Calculated properties

| compound | space group | case | theory | remark | result |
|---|---|---|---|---|---|
| P4/nmm TmOI(001) on I4/mmm Ba2ZrO4(001) | - | - | r²SCAN+rVV10 with HSE06 band edges | 4f levels left out | valence offset (film less substrate) -1.51 eV; conduction offset (film less substrate) -2.11 eV |
| LaAg2F6 | C2/m | - | DFT-r2SCAN | - | plasma frequency 1.05 eV; rms Fermi velocity 1.60 ×10⁵ m/s; resistivity times mean free path 75.3 ×10⁻¹⁶ Ω m²; lowest plasma frequency 0.56 eV; highest plasma frequency 1.44 eV; resistivity times mean free path along best axis 42.5 ×10⁻¹⁶ Ω m² |
| HfMnRuIr | F-43m | - | r²SCAN + spin-orbit coupling | - | orbital moments (spins along a, Mn) 0.036 μB; orbital moments (spins along a, Ru) -0.018 μB; orbital moments (spins along a, Ir) 0.012 μB |
| HfTi₃O₈ | No. 2 | substitutional F on the O site, 2i position, fractional coordinates 0.42, 0.63, 0.65 | r²SCAN with HSE06 band edges | further charges may be stable | zero phonon line (hole capture at charge 0) 3.42 eV; relaxation energy (hole capture at charge 0) 0.59 eV; mean phonon energy (hole capture at charge 0) 80 meV; lower bound on the Huang Rhys factor (hole capture at charge 0) 7.4; classical barrier to nonradiative capture (hole capture at charge 0) 3.39 eV; emission peak if radiative (hole capture at charge 0) 2.83 eV |
| CoPd₃ | No. 123 | +2% biaxial strain parallel to (001) | MEAM (force field) | - | lowest optical phonon at the zone centre (negative if imaginary) 111.9 cm⁻¹ |
| Mo0.5W0.5S2 on PbFI | - | - | r²SCAN+rVV10 | - | binding energy 13.0 meV/Å²; spacing 3.60 Å; interface dipole 0.101 eV |
| B₂Al₄AsSb₅ | No. 156 | +6.75% shear deformation between [0001] and [11̄00] | PET-OMAD-S (machine-learned potential) | - | energy relative to the unstrained cell 8.759 meV/atom; shear stress 1.659 GPa |
| CaCo₄Ga₈ | No. 139 | - | DFT-r2SCAN | - | shear modulus 68.7 GPa; Young's modulus 170 GPa; Poisson ratio 0.24; density 7.42 g/cm³; hydrostatic bulk modulus 108 GPa; universal anisotropy index 0.09 |
| Fe(AsF₃)₂(AsF₆)₂ | No. 14 | - | r²SCAN+U+rVV10 | - | elastic constant (C44) 8.8 GPa; elastic constant (C55) 9.4 GPa; elastic constant (C66) 9.3 GPa; elastic constant (C15) 1.1 GPa; elastic constant (C25) 0.7 GPa; elastic constant (C35) 3.5 GPa |
| C₄H₇LiO₆ | No. 14 | - | DFT-HSE06 | - | calculated band gap 4.51 eV |
| Pr₃ReO₇ | No. 63 | - | DFT-r2SCAN | - | bulk modulus 140 GPa |
| YGaTe₂ | No. 38 | - | DFT-r2SCAN | - | elastic Debye temperature 261.5 K |
| Mg₂La₂Pd | No. 139 | +3% biaxial strain parallel to (001) | PET-MAD-S 1.6 (machine-learned potential) | - | lowest optical phonon at the zone centre (negative if imaginary) 33.85 cm⁻¹ |
| CsGeVI6 | C2 | - | r²SCAN+U+rVV10 | - | mean electron effective mass 9.30 m_e |
| C6H6CoN8O4 | C2/c | - | r²SCAN+rVV10 | - | elastic constant (C44) 17.1 GPa; elastic constant (C55) 20.4 GPa; elastic constant (C66) 17.0 GPa; elastic constant (C15) 7.5 GPa; elastic constant (C25) 1.6 GPa; elastic constant (C35) -4.2 GPa |
| Zn₂TiO₄ | No. 95 | O vacancy defect, Wyckoff 8d, x = 0.02, y = 0.26, z = 0.25, optimal growth conditions for forming this defect | r²SCAN with HSE06 band edges | further charges may be stable | formation energy with Fermi level in mid gap -0.03 eV |
| Ga₃AsSe₃ | No. 8 | - | HSE06 + spin-orbit coupling | - | undoped Seebeck coefficient with scattering by density of states (900 K) -696 μV/K |
| La₅Ni₂Si₃ | No. 176 | - | DFT-r2SCAN | - | mean surface energy of the equilibrium shape 0.89 J/m²; share of the equilibrium shape on its main form of face 48 %; flatness of the equilibrium shape 1; elongation of the equilibrium shape 1.31; sphericity of the equilibrium shape 0.94; formation energy of a 5 nm particle -0.476 eV per atom |
| YPd₂Mg₃ | No. 191 | - | HSE03 | - | volume 20.1 Å³/atom |
| Ba₆Ge₂NF | No. 14 | electron transport | HSE06 + spin-orbit coupling | - | Seebeck coefficient at 300 K (doping 1e+18 per cm³) -418 μV/K; Seebeck coefficient at 300 K (doping 1e+19 per cm³) -227 μV/K; Seebeck coefficient at 300 K (doping 1e+20 per cm³) -83 μV/K; Seebeck coefficient at 300 K (doping 1e+21 per cm³) -40 μV/K |
| La₅Pd₂Al₃ | No. 63 | - | DFT-r2SCAN | - | mean Bader basin volume (La) 27.5 Å³; mean Bader basin volume (Pd) 28.1 Å³; mean Bader basin volume (Al) 26.1 Å³ |
| Sc₃Zn₂Ga | No. 164 | - | DFT-r2SCAN | without LO-TO splitting | highest zone-center phonon frequency 237 cm-1 |
| NaYB12 | Fm-3m | - | DFT-r2SCAN | - | volume 10.0 Å³/atom |
| InGaAlAs₃ | No. 20 | - | DSH | - | calculated smallest direct gap 1.591 eV |
| MgGaF₅ | No. 20 | F self-interstitial | r²SCAN with HSE06 band edges | - | zero phonon line (electron capture at charge 0) 5.15 eV; relaxation energy (electron capture at charge 0) 3.51 eV; emission peak if radiative (electron capture at charge 0) 1.64 eV; emission width at 300 K (electron capture at charge 0) 1.12 eV |
| C10H13ClN2O4 | P21 | - | DFT-r2SCAN | - | r2SCAN gap without the coupling 2.65 eV |
| stranskiite (CuZn₂(AsO₄)₂) | - | (001)-oriented surface, top layer O, then O and Zn, from the bulk band edges | DFT-HSE06 | - | surface electron affinity 4.83 eV |
| K₂OsBr₆ | No. 12 | - | r²SCAN+rVV10 | - | calculated band gap 0.33 eV |
| ZrRh₂Ir | No. 123 | - | DFT-r2SCAN | - | volume 15.3 Å³/atom |
| Ti₄Au₂Al₃ | No. 139 | - | DFT-r2SCAN | the magnetic order is undecided | largest atomic moment 0.67 μB; magnetisation 0.00 T; size of the spin polarisation at Fermi level 0.00 %; lead of parallel spins over the best other order -1 meV per magnetic atom |
| HfNiPt₆ | No. 123 | - | DFT-r2SCAN | - | density 19.1 g/cm³ |
| Na3La2UTe6 | C2/m | - | r²SCAN+rVV10 shifted to the HSE06 gap | - | refractive index at long wavelengths 2.58; electronic permittivity 6.67; refractive index at 589 nm 2.59; birefringence at long wavelengths 0.248; birefringence at 589 nm 0.148; onset of direct absorption at 1 per μm 1.41 eV |